Simulation summary

TlI3 (Pnma) by r2SCAN+rVV10 -> formation energy -0.4 eV per atom
PtS2 (P6_3mc) by DFT-r2SCAN (remark: signs depend on the cell's orientation) -> NLO coefficient d33 -68.9 pm/V, NLO coefficient d31 -43.5 pm/V
ordered In0.5Ga0.5As0.25P0.75 (R3m), at 0.5 GPa by SevenNet-0 (machine-learned potential) (remark: without LO-TO splitting) -> highest phonon wavenumber at q = 0 (without LO–TO splitting) 409 1/cm
GdFe4B (P6/mmm) by DFT-r2SCAN -> ρ × λ (worst axis) 27.2 ×10⁻¹⁶ Ω m², transport spin polarization 50 %
Pt2AgAu (P2/m), -1% biaxial strain in the (001) plane by DFT-PBEsol -> min. optical phonon freq. at Γ (imag. as negative) 68.49 1/cm
CuC6O4N8H4 (P-1) by r2SCAN+rVV10 -> elastic stiffness C24 2.0 GPa, elastic stiffness C25 -4.7 GPa, elastic stiffness C26 -16.6 GPa, elastic stiffness C34 -0.5 GPa, elastic stiffness C35 -0.5 GPa, elastic stiffness C36 1.3 GPa
Pb2ZnSTe2 (I4/mmm), at 4.5 GPa by DFT-HSE06 (remark: doubtful) -> calculated smallest valence-to-conduction band gap at the same k-point 1.565 eV
Pt3Sb (I4/mmm) by HSE06+SOC -> relaxation-time-normalized electrical conductivity of the undoped crystal parallel to the a axis at 300 K 100 ×10¹⁸ per Ω m s, relaxation-time-normalized electrical conductivity of the undoped crystal parallel to the a axis at 600 K 100 ×10¹⁸ per Ω m s, relaxation-time-normalized electrical conductivity of the undoped crystal parallel to the a axis at 900 K 100 ×10¹⁸ per Ω m s, undoped conductivity σ along lattice vector c divided by scattering time τ at 300 K 26 ×10¹⁸ per Ω m s, undoped conductivity σ along lattice vector c divided by scattering time τ at 600 K 26 ×10¹⁸ per Ω m s, undoped conductivity σ along lattice vector c divided by scattering time τ at 900 K 26 ×10¹⁸ per Ω m s
SrGaC (C2/m) by DFT-r2SCAN -> nearest-neighbour spacing d(C–C) 1.26 Å, nearest-neighbour spacing d(Ga–Ga) 2.46 Å, shortest Sr–C distance 2.70 Å
Sc3PdSi3 (C2/m) by DFT-r2SCAN -> elastic stiffness C44 83.6 GPa, elastic stiffness C55 70.0 GPa, elastic stiffness C66 79.1 GPa, elastic stiffness C15 3.7 GPa, elastic stiffness C25 1.8 GPa, elastic stiffness C35 5.1 GPa
Cd4ZnSe5 (R3m) by HSE06+SOC -> undoped electrical conductivity over relaxation time at 900 K 0.00054 ×10¹⁸ per Ω m s
CaGe2O5 (P-1), As substituting for O (site 1 of 5), 1 in 20 by DFT-PBEsol -> total spin moment ms of the cell 1 μ_B, maximum spin magnetic moment on a single atom 0.303 μ_B
Ag2In8Ga (C2/m) by DFT-r2SCAN -> L* (CIELAB colour) 94, CIELAB a* (+ red, − green) 0.00, colour coordinate b* 1, CIELAB chroma C* 1
C12H11N3O5 (P2_1) by r2SCAN+rVV10 -> effective mass of electrons along the crystallographic b axis 13 m0, electron effective mass along a direction 2° from [100] 14 m0
GaAlO3 (Pna2_1), substitutional Si impurity at the Al site, site 4a at 0.18 0.47 0.2 by DFT-HSE06 -> ε(+/0) − Ev 5.26 eV, Ec − ε(+/0) 0.02 eV
NbCuGe (I4/mmm) by DFT-r2SCAN -> calculated bandgap 0.0 eV
Ba2In2Bi2P (C2/m) by r2SCAN+rVV10 -> unscreened intraband plasma energy 4.55 eV, minimum Drude plasma frequency over polarization directions 1.03 eV, lowest plasmon energy 10.48 eV, solar absorptance αs (opaque) 43 %, width of the hyperbolic region 1.30 eV
Bi3InS6 (Cmc2_1) by r2SCAN+rVV10 -> average vibrational frequency of the bismuth atoms 67 1/cm, average vibrational frequency of the indium atoms 123 1/cm, average vibrational frequency of the sulfur atoms 208 1/cm
CdBr3 (C2) by DFT-PBEsol (remark: doubtful) -> lattice constant c 8.951 Å
CsTlWCl6 (P312) by DFT-HSE06 -> max abs(m) in W atomic spheres 1.23 μ_B
MgAl2SiN4 (Pc) by DFT-HSE06 -> magnetic moment 0.0 μB per atom
Ca4Cu3Zn2P5 (P6_3/mmc) by DFT-r2SCAN -> Pugh's ductility index (B/G) 1.43, longitudinal wave speed cL 6.11 km/s, transverse sound velocity 3.67 km/s, mean sound speed 4.06 km/s, θ_Debye 457 K, κL,min 1.1 W/m·K
AgAlSnSe4 (I-4), P substituting for Se, 1 in 20 by DFT-r2SCAN -> total spin moment ms of the cell 1 μ_B, maximum spin magnetic moment on a single atom 0.425 μ_B
Ba2Mg5Zn4 (C2/m) by DFT-r2SCAN -> unscreened intraband plasma energy 3.24 eV, minimum Drude plasma frequency over polarization directions 2.79 eV, lowest plasmon energy 9.52 eV, plasmonic quality factor −ε1/ε2 at 633 nm 0.77, solar absorptance αs (opaque) 32 %, luminous transmittance T_lum for a 10 nm thin film 31 %
Sc6InS3 (P2_1/m) by DFT-r2SCAN -> elastic stiffness C46 9.6 GPa
Mo2NCl7 (P-1) by r2SCAN+U+rVV10 -> Pugh's ductility index (B/G) 2.09, longitudinal wave speed cL 2.64 km/s, transverse sound velocity 1.43 km/s, mean sound speed 1.59 km/s, θ_Debye 161 K, κL,min 0.35 W/m·K
zircon-type LaPO4 by DFT-r2SCAN -> shortest P–O distance 1.54 Å, shortest La–O distance 2.48 Å
MgCN2 (P6_3/mmc), substitutional P impurity at the N site by DFT-HSE06 -> ε(+/0) − Ev 0.62 eV, Ec − ε(+/0) 4.35 eV
LiLaOTe (P4/nmm) by DFT-r2SCAN -> Vzz(Li) -0.039 ×10²¹ V/m², EFG asymmetry parameter η at the Li site 0.00, Li quadrupolar coupling constant CQ (absolute value) 0.038 MHz, frequency of the uppermost Li NQR line 0.019 MHz, Vzz(La) 12.3 ×10²¹ V/m², EFG asymmetry parameter η at the La site 0.00
ordered Ba0.75Sr0.25O2 (Cmmm) by r2SCAN+rVV10 -> density 5.54 g/cc
Ca2Zn6Ga (P-3m1), (10-10) slab, terminated by Zn over Ca by DFT-r2SCAN -> outward displacement of the outermost Zn atoms relative to the slab centre -0.69 Å
Ni4CuGa3 (P4/mmm) by DFT-r2SCAN -> shortest Ni–Ga distance 2.48 Å, shortest Ni–Cu distance 2.50 Å